We ran MACE-MPA-0 (machine-learned potential) on hexagonal Ti₆AlSiC₄ (space group P-6m2) and found that its cell volume is 148.2 Å³, its number of atoms in the cell is 12 and its volume per atom is 12.35 Å³.
We ran r2SCAN meta-GGA on Sr3PbS4 (space group P4/mmm) and found that its unit cell volume is 219.0 Å³ and its number of atoms in the cell is 8.